Computed values

| compound | symmetry | system | functional | remark | result | lab value |
|---|---|---|---|---|---|---|
| NaMg2InS4 | Cmmm | - | r2SCAN | - | volume per atom 19.1 Å³/atom | - |
| CuBe2B | Fm-3m | - | r²SCANh | - | heat of formation 0.33 eV/atom | - |
| Mo1 S4 Se2 W2 | Cm, no. 8 | atomically thin sheet, 1 ML | PBE+D3(BJ) | doubtful | surface EA 4.04 eV | - |
| B2 Os3 Si1 Zr3 | P-62m, no. 189 | - | r2SCAN | - | ρ 11.53 g/cm³; formation energy ΔEcp relative to the most competing phases 89 meV/atom; cohesive energy 7.21 eV/atom; density of states at the Fermi level 0.31 per eV per atom | - |
| SrPb3Se4 | Pm-3m | - | PBE | - | G_Hill 25.58 GPa; isotropic Young's modulus in the Voigt–Reuss–Hill (VRH) scheme 64.73 GPa; highest phonon frequency at q = 0 for the cell used in the calculation 147.3 1/cm; ν_VRH 0.265; polycrystalline longitudinal sound velocity 3.376 km s⁻¹; isotropic aggregate VS 1.908 km s⁻¹ | - |
| Ba3Bi2O7 | I4/mmm | - | r2SCAN | - | magnetic moment per atom 0.00 μB per atom | - |
| Bi1 Er1 O3 | R3c, no. 161 | - | r2SCAN | - | ρ 9.10 g/cm³; formation energy ΔEcp relative to the most competing phases 43 meV/atom | - |
| CoBe | Pm-3m | - | r2SCAN | - | TDDFT reflectance at 58.4 nm 17.0 %; TDDFT reflectance at 30.4 nm 0.89 %; TDDFT absorption depth at 58.4 nm 6.8 nm; TDDFT absorption depth at 30.4 nm 23.8 nm | - |
| Co2 K2 O3 | C2, no. 5 | - | r²SCAN+U | - | theoretical smallest direct gap 2.45 eV | - |
| Ba8 Ca1 O18 Te3 | P-3, no. 147 | - | r2SCAN | - | ρ 6.11 g/cm³; formation energy ΔEcp relative to the most competing phases 28 meV/atom; cohesive energy 5.06 eV/atom | - |
| KScO2 | R-3m | - | r2SCAN | - | ρ 3.53 g/cm³; formation energy ΔEcp relative to the most competing phases -108 meV/atom; cohesive energy 5.66 eV/atom | density 3.46 g/cm³ (α-NaFeO2 type, powder) |
| RaBeCl4 | I41/a | - | r²SCAN+rVV10 | - | volume per atom 26.4 Å³/atom | - |
| Cs2 F5 H1 V2 | Ama2, no. 40 | - | r²SCAN+U | - | magnetic moment per atom 0.00 μB per atom | - |
| As3 Ga1 In2 | P63mc, no. 186 | under biaxial strain of +1% in the (0001) plane | PET-MAD-S 1.6 (machine-learned potential) | - | volume per atom 27.0 Å³/atom | - |
| Co8 Y3 | Im-3m, no. 229 | - | r2SCAN | - | heat of formation -0.14 eV/atom | - |
| C2 Nb1 W1 | Pmm2, no. 25 | using the WVC2 cell parameters | PBEsol | - | mean density of states in a window of roughly ±0.2 eV centred on EF 0.522 states/eV per atom; average Fermi velocity 4.204 10⁵ m/s; ħω_p (directional average) 5.585 eV; directionally averaged resistivity–mean free path product 8.067 10⁻¹⁶ Ω m² | - |